First-principles data

When KRhHfS3 [P2_1/m] is calculated with r²SCAN, the E_f is -1.38 eV atom⁻¹.

When MgIn2SnAs4 [P1] is calculated with SCAN (remark: doubtful: it includes the strain energy of another functional's geometry), the E_f is -0.34 eV atom⁻¹.

We ran HSEsol on zirconium dioxide (ZrO2) [P4_2/nmc] and found that its E_f is -3.67 eV atom⁻¹. When ZrO2 (baddeleyite, P21/c) is measured, the formation enthalpy is -1100.6 kJ/mol (298 K).

We ran r²SCAN on Hf2FeRh [P4/mmm] and found that its E_f is -0.56 eV atom⁻¹.